Calculated properties

* ScIn2S4 (space group Imma), spin-orbit: if heavy: anisotropic Eliashberg theory in r²SCAN T_c (anisotropic Eliashberg, r2SCAN, any SOC correction included) 11.0 K
* rhombohedral Li₂AgGa₂ (space group No. 166): anisotropic Eliashberg theory in r²SCAN T_c (anisotropic Eliashberg, r2SCAN, any SOC correction included) 0.5 K
* tetragonal CaRh₂As₂ (space group No. 139), spin-orbit: if heavy: anisotropic Eliashberg theory in r²SCAN T_c (anisotropic Eliashberg, r2SCAN, any SOC correction included) 3.1 K
* La5AsS4 (space group I4/mmm): anisotropic Eliashberg theory in r²SCAN T_c (anisotropic Eliashberg, r2SCAN, any SOC correction included) 0.1 K
* tetragonal Pd₂Ge (space group No. 139): anisotropic Eliashberg theory in r²SCAN T_c (anisotropic Eliashberg, r2SCAN, any SOC correction included) 0.0 K